- monoclinic W3Se2Br12 (C2/m, No. 12): r²SCAN+rVV10 magnetic moment per formula unit 0.00 μB
- alpha′-FeCo: DFT (PBEsol) total spin moment per formula unit 4.52 μB